Crystal  Symmetry  lab value  Functional  Remark  Result
potassium heptafluoroprotactinate(V) (K2PaF7)  C2/c  -  DFT-r2SCAN  -  optical dielectric constant 2.37; ionic dielectric constant 8.91; refractive index 1.54; optical anisotropy Δn 0.029; optical reflectivity at photon energies below Eg 0.045; electronic part of the polarisability (αel) 11.4 Å³ per formula unit
RbScS2  R-3m  -  DFT-r2SCAN  -  optical dielectric constant 5.11; ionic dielectric constant 8.04; refractive index 2.26; optical anisotropy Δn 0.311; optical reflectivity at photon energies below Eg 0.149; electronic part of the polarisability (αel) 13.4 Å³ per formula unit
BaCo4InO7  P1  -  DFT-HSE06  -  optical dielectric constant 4.63; refractive index 2.15; optical anisotropy Δn 0.061; optical reflectivity at photon energies below Eg 0.134; electronic part of the polarisability (αel) 22.3 Å³ per formula unit
alpha-BaZr(PO4)2  C2/m  -  DFT-r2SCAN  -  optical dielectric constant 2.89; ionic dielectric constant 10.7; refractive index 1.70; optical anisotropy Δn 0.029; optical reflectivity at photon energies below Eg 0.067; electronic part of the polarisability (αel) 16.6 Å³ per formula unit
SrYAgTe2Se  Cmcm  -  r²SCAN and r²SCAN+rVV10  -  optical dielectric constant 7.77; ionic dielectric constant 8.35; refractive index 2.79; optical anisotropy Δn 0.085; optical reflectivity at photon energies below Eg 0.223; electronic part of the polarisability (αel) 28.3 Å³ per formula unit
barium rhenium hydride (BaReH9)  P63/mmc  -  DFT-HSE06  -  optical dielectric constant 3.53; refractive index 1.88; optical anisotropy Δn 0.060; optical reflectivity at photon energies below Eg 0.093; electronic part of the polarisability (αel) 12.4 Å³ per formula unit
Li2SO4·H2O  P21  -  HSEsol  -  optical dielectric constant 2.16
TiVF6  Fm-3m  -  DFT-HSE06  -  optical dielectric constant 4.46; refractive index 2.11; optical anisotropy Δn 0.000; optical reflectivity at photon energies below Eg 0.128; electronic part of the polarisability (αel) 15.3 Å³ per formula unit
PrAlO3  R-3c  -  DFT-r2SCAN  -  optical dielectric constant 4.30; ionic dielectric constant 19.3; refractive index 2.07; optical anisotropy Δn 0.022; optical reflectivity at photon energies below Eg 0.122; electronic part of the polarisability (αel) 6.72 Å³ per formula unit
GeSbF5  P1  -  DFT-HSE06  -  optical dielectric constant 2.73; refractive index 1.65; optical anisotropy Δn 0.089; optical reflectivity at photon energies below Eg 0.060; electronic part of the polarisability (αel) 9.68 Å³ per formula unit
Cs3ZnCl5  I4/mcm  -  r²SCAN and r²SCAN+rVV10  -  optical dielectric constant 2.63; ionic dielectric constant 3.07; refractive index 1.62; optical anisotropy Δn 0.003; optical reflectivity at photon energies below Eg 0.056; electronic part of the polarisability (αel) 25.0 Å³ per formula unit
trisilver phosphate (Ag3PO4)  P-43n  refractive index = 1.975 (cubic H2_1, at 589 nm)  DFT-r2SCAN  has imaginary modes  optical dielectric constant 4.10; refractive index 2.03; optical anisotropy Δn 0.000; optical reflectivity at photon energies below Eg 0.115; electronic part of the polarisability (αel) 13.2 Å³ per formula unit; highest polar LO phonon frequency 1007 1/cm